Simulation summary

Task: estimate the PBEsol+DMFT result for Cu2Br3Cl [Pm] (remark: doubtful: the run may have ended in a false, metastable or unconverged electronic or spin state).
Answer: electronic specific-heat coefficient γ 7.320 mJ/(mol K²)

Q: What does PBEsol+DMFT give for Zr2WVC4 [R-3m]?
A: The electronic specific-heat coefficient γ is 8.568 mJ/(mol K²).